DFT results

lutetium tantalum carbide (Lu2TaC2) in R-3m by r2SCAN+rVV10 -> cell volume (hexagonal axes) 235.5 Å³, number of atoms in the cell 15
intermetallic WRu8 in I4/mmm by r²SCAN -> volume of the conventional unit cell 248.7 Å³, number of formula units Z 2, volume per atom 13.82 Å³